{"formula": "Li₂HgS₂", "sg": "C2/m", "xc": "r²SCAN", "energy separation ΔE to the next valence band [eV]": 0.04}
{"formula": "SrHfGeO₅", "sg": "C2/c", "xc": "r²SCAN", "energy separation ΔE to the next valence band [eV]": 0.11}
{"formula": "copper sesquioxide (Cu₂O₃)", "sg": "Fdd2", "xc": "r²SCAN", "energy separation ΔE to the next valence band [eV]": 0.00}
{"formula": "AgPdSbS₃", "sg": "P2₁2₁2₁", "xc": "r²SCAN", "energy separation ΔE to the next valence band [eV]": 0.00}
{"formula": "CsNaAg₂Po₂", "sg": "P3̄m1", "xc": "r2SCAN+rVV10", "energy separation ΔE to the next valence band [eV]": 0.00}
{"formula": "CsTlSnSe₃", "sg": "C2/m", "xc": "r2SCAN+rVV10", "energy separation ΔE to the next valence band [eV]": 0.10}
{"formula": "CuAlTeS", "sg": "I212121", "xc": "r²SCAN", "energy separation ΔE to the next valence band [eV]": 0.07}
{"formula": "Ho₂Zn(SO₄)₂(TeO₃)₂", "sg": "P1̄", "xc": "r²SCAN", "energy separation ΔE to the next valence band [eV]": 0.37}
{"formula": "Pb3Zr2TiO9", "sg": "Cm", "xc": "r²SCAN", "energy separation ΔE to the next valence band [eV]": 0.68}
{"formula": "Sr₂AgO₂F", "sg": "R3̄m", "xc": "r²SCAN", "energy separation ΔE to the next valence band [eV]": 0.00}
{"formula": "Cs3Na3PbBr8", "sg": "R-3m", "xc": "r2SCAN+rVV10", "energy separation ΔE to the next valence band [eV]": 0.63}
{"formula": "K₃LaSi₂O₇", "sg": "P6₃/mmc", "xc": "r²SCAN", "energy separation ΔE to the next valence band [eV]": 0.00}
{"formula": "HgSnGeO₅", "sg": "C2/c", "xc": "r²SCAN", "energy separation ΔE to the next valence band [eV]": 0.01}
{"formula": "AgBCl₄", "sg": "P4̄2c", "xc": "r2SCAN+rVV10", "energy separation ΔE to the next valence band [eV]": 0.12}
{"formula": "Sr₂AlO₃Cl", "sg": "P4/nmm", "xc": "r²SCAN", "energy separation ΔE to the next valence band [eV]": 0.00}
{"formula": "AcMoO₄Br", "sg": "C2/m", "xc": "r²SCAN", "energy separation ΔE to the next valence band [eV]": 0.41}
{"formula": "Na2SrSn3O8", "sg": "R3m", "xc": "r²SCAN", "energy separation ΔE to the next valence band [eV]": 0.00}
{"formula": "Sr₁₁(CN₂)₂N₆", "sg": "P4₂/mnm", "xc": "r²SCAN", "energy separation ΔE to the next valence band [eV]": 0.00}
{"formula": "RbNaAg2Cl4", "sg": "I222", "xc": "r2SCAN+rVV10", "energy separation ΔE to the next valence band [eV]": 1.62}
{"formula": "C₉H₁₁NO₅S", "sg": "P2₁", "xc": "r2SCAN+rVV10", "energy separation ΔE to the next valence band [eV]": 0.00}
{"formula": "RbNaZn2P2", "sg": "P-3m1", "xc": "r²SCAN", "energy separation ΔE to the next valence band [eV]": 0.00}
{"formula": "KNa₂CuBr₄", "sg": "Cmcm", "xc": "r2SCAN+rVV10", "energy separation ΔE to the next valence band [eV]": 0.00}
{"formula": "Ba₂ZnGe₂OS₆", "sg": "P4̄2₁m", "xc": "r²SCAN", "energy separation ΔE to the next valence band [eV]": 0.00}
{"formula": "TlInAt2", "sg": "R-3m", "xc": "r2SCAN+rVV10", "energy separation ΔE to the next valence band [eV]": 1.61}
{"formula": "Na₅AgP₂", "sg": "P6₃/mmc", "xc": "r²SCAN", "energy separation ΔE to the next valence band [eV]": 0.00}
{"formula": "lutetium oxide hydroxide (LuO(OH))", "sg": "P2₁/m", "xc": "r²SCAN", "energy separation ΔE to the next valence band [eV]": 0.27}
{"formula": "zircon-type ScVO4", "sg": "I41/amd", "xc": "r²SCAN", "energy separation ΔE to the next valence band [eV]": 0.16}
{"formula": "LiScC", "sg": "F4̄3m", "xc": "r²SCAN", "energy separation ΔE to the next valence band [eV]": 0.00}
{"formula": "Cs2RbInAs2", "sg": "Ibam", "xc": "r2SCAN+rVV10", "energy separation ΔE to the next valence band [eV]": 0.03}
{"formula": "C₉H₁₀ClNO", "sg": "P1̄", "xc": "r2SCAN+rVV10", "energy separation ΔE to the next valence band [eV]": 0.00}
{"formula": "AgC2O2", "sg": "P21/c", "xc": "r2SCAN+rVV10", "energy separation ΔE to the next valence band [eV]": 0.13}
{"formula": "Na3LiHf2Se6", "sg": "C2/m", "xc": "r²SCAN", "energy separation ΔE to the next valence band [eV]": 0.00}